Calculated properties

Formula & Symmetry & Method & Unit cell volume (Z = 1) [Å³] \\
\hline
Ag2 Ge1 S1 Te2 & P3m1 & r²SCAN+SOC & 136.9 \\